r2SCAN meta-GGA predicts that V2RhPt intermetallic in Cmmm, #65 has an atomic volume of 13.7 Å³ per atom.

r2SCAN meta-GGA gives Ta5Al2Sn intermetallic in Fmmm, #69 an atomic volume of 17.6 Å³ per atom.